compound  symmetry  theory  result  observed
Ge1 N6 Ti2 W1  Pna2<sub>1</sub>, no. 33  r²SCAN  crystallographic density D<sub>x</sub> 6.67 g cm⁻³; energy of cohesion 5.88 eV/atom  -
Hf1 Sr2 Zn1  P4/nmm, no. 129  r²SCAN  crystallographic density D<sub>x</sub> 4.83 g cm⁻³; energy relative to competing phases 17 meV/atom; energy of cohesion 2.97 eV/atom; DOS at the Fermi level 0.57 per eV per atom  -
Cd4 Mg1 S3 Te2  R3m, no. 160  r²SCAN  crystallographic density D<sub>x</sub> 4.807 g cm⁻³; mean distance to the closest neighbouring atom 2.596 angstrom; unit-cell parameter a 4.314 angstrom; cell parameter along the c axis 53.07 angstrom; average of the 4 shortest interatomic distances from the Mg site 2.537 angstrom  -
zirconium monosilicide  Fm-3m, no. 225  r²SCAN  crystallographic density D<sub>x</sub> 5.024 g cm⁻³; mean distance to the closest neighbouring atom 2.702 angstrom; unit-cell parameter a 5.403 angstrom; average of the 6 shortest interatomic distances from the Si site 2.702 angstrom  ZrSi (phase not stated): density 5.56 g/cm³ (X-ray)